{"compound": "Pb3Cu2In2", "space_group": "P2/m", "method": "PET-OMat-S (machine-learned potential)", "unit cell volume (7 atoms) [Å³]": 175.0, "volume per atom [Å³]": 24.99}
{"compound": "TiRuAuPt", "space_group": "Pmmm", "method": "BEEF-vdW", "conventional cell volume (4 atoms) [Å³]": 62.44}
{"compound": "TaNbC₂", "space_group": "Pmm2", "method": "r2SCAN meta-GGA", "unit-cell volume [Å³]": 46.30, "number of atoms in the cell": 4, "volume per atom [Å³]": 11.57}
{"compound": "InGaGe₂O₇", "space_group": "Imma", "method": "MACE-MPA-0 (machine-learned potential)", "unit cell volume [Å³]": 459.4, "number of formula units Z": 4, "volume per atom [Å³]": 10.44}
{"compound": "caesium-I", "method": "PET-OMat-S (machine-learned potential)", "cell volume (2 atoms) [Å³]": 215.7}
{"compound": "HfMoV₄", "space_group": "F-43m", "method": "DFT (PBEsol)", "conventional cell volume (Z = 4) [Å³]": 353.2, "volume per atom [Å³]": 14.71}
{"compound": "L12 MnPt₃", "method": "DFT (PBEsol)", "volume of the unit cell [Å³]": 58.03, "number of atoms in the cell": 4}
{"compound": "Mn₂Mo₃O₈", "space_group": "P6₃mc", "method": "HSE06 hybrid DFT", "unit cell volume [Å³]": 296.7, "number of atoms in the cell": 26}
{"compound": "TiFeH₂", "space_group": "Pmma", "method": "DFT (PBE)", "unit cell volume [Å³]": 62.36, "number of atoms in the cell": 8, "volume per atom [Å³]": 7.795}
{"compound": "NbMnRhAl", "space_group": "F-43m", "method": "r2SCAN meta-GGA", "volume of the conventional unit cell [Å³]": 223.2, "number of formula units Z": 4}
{"compound": "dysprosium orthoaluminate", "space_group": "Pnma", "method": "HSE06 hybrid DFT", "unit cell volume (20 atoms) [Å³]": 202.4}
{"compound": "Sr₈N₄S", "space_group": "F-43m", "method": "r²SCAN+rVV10", "unit cell volume (52 atoms) [Å³]": 1426}
{"compound": "TiCo₃B", "space_group": "Pm-3m", "method": "HISS", "unit cell volume [Å³]": 50.51, "number of atoms in the cell": 5}
{"compound": "CuMg2Mn3O8", "space_group": "C2/m", "method": "r2SCAN meta-GGA", "unit cell volume (Z = 2) [Å³]": 294.6, "volume per atom [Å³]": 10.52}
{"compound": "SnSiGeN₄", "space_group": "Pm", "method": "r2SCAN meta-GGA", "unit-cell volume [Å³]": 180.6, "number of formula units Z": 2}
{"compound": "In₂GaAlSb₄", "space_group": "Fmm2", "method": "DFT (PBE)", "volume of the conventional unit cell [Å³]": 2125, "number of formula units Z": 8, "volume per atom [Å³]": 33.20}
{"compound": "In₂SnTeO₈", "space_group": "Cmmm", "method": "DFT (PBEsol)", "volume of the unit cell [Å³]": 299.1, "number of formula units Z": 2}
{"compound": "Ni2FeSbO6", "space_group": "R3", "method": "HSE06 hybrid DFT", "unit cell volume (hexagonal axes, 30 atoms) [Å³]": 314.4}
{"compound": "Ba2Pb2Hf3ZrO12", "space_group": "P-4m2", "method": "HSE06 hybrid DFT", "unit cell volume [Å³]": 287.5, "number of formula units Z": 1}
{"compound": "TiW₄", "space_group": "I4/m", "method": "MACE-MPA-0 (machine-learned potential)", "unit cell volume (Z = 2) [Å³]": 160.8}
{"compound": "K₂CaGeCl₆", "space_group": "R3", "method": "r²SCAN+rVV10", "volume of the conventional unit cell (hexagonal axes) [Å³]": 842.4, "number of formula units Z": 3}
{"compound": "PtGa2SiS6", "space_group": "P-4", "method": "r²SCAN+rVV10", "conventional cell volume (20 atoms) [Å³]": 425.8}
{"compound": "Hf₂Zr₄C₃N₃", "space_group": "C2/m", "method": "SevenNet-0 (machine-learned potential)", "unit cell volume [Å³]": 301.1, "number of formula units Z": 2}
{"compound": "Pb2ZnTeO6", "space_group": "R3", "method": "HSE06 hybrid DFT", "volume of the unit cell (hexagonal axes, Z = 3) [Å³]": 392.1}